a-Si-Al-Mg-O (cation ratio Si:Al:Mg = 42:34:24) was studied in r2SCAN+rVV10 (remark: a learned potential made the glass), where its phonon entropy at 300 K equals 1.73 k_B per atom and its ZPE equals 93.8 meV/atom.

Within r2SCAN+U+rVV10, rubidium silver manganese bromide (Rb$_3$Ag$_2$MnBr$_8$) in P$\bar{3}$m1 is found to have a distance to the convex hull of 89 meV/atom, a DOS at E$_F$ of 0.13 per eV per atom, a bare Sommerfeld coefficient of 4.2 mJ/(mol K²) and a crystal density of 4.17 g/cm3.

Within r2SCAN, intermetallic HfCrFe in Imma is found to have a distance to the convex hull of 93 meV/atom, a cohesive energy of 4.87 eV/atom, a DOS at E$_F$ of 0.66 per eV per atom, a bare Sommerfeld coefficient of 4.65 mJ/(mol K²), a crystal density of 10.57 g/cm3 and a formation energy per atom including spin-orbit coupling of -0.039 eV/atom.

Within r2SCAN+rVV10, calcium yttrium hafnium antimonide (Ca$_2$YHfSb$_4$) in P2/m is found to have a distance to the convex hull of 38 meV/atom, a cohesive energy of 4.37 eV/atom, a DOS at E$_F$ of 0.29 per eV per atom, a bare Sommerfeld coefficient of 5.44 mJ/(mol K²), a crystal density of 5.94 g/cm3 and a formation energy per atom including spin-orbit coupling of -1.048 eV/atom.